Simulation summary

SmTbS$_3$ (space group Pnma) by DFT-r2SCAN → cell volume (20 atoms) 447.0 Å³
Cs$_4$VMo$_3$(SO$_4$)$_8$ (space group P-3) by r2SCAN+U → unit-cell volume (48 atoms) 757.9 Å³
Mo20FeSi42 (space group Immm) by DFT-r2SCAN → cell volume V (Z = 2) 1675 Å³
Ta$_2$O$_5$ (space group Pbam) by SevenNet-0 (machine-learned potential) → unit-cell volume (Z = 2) 259.7 Å³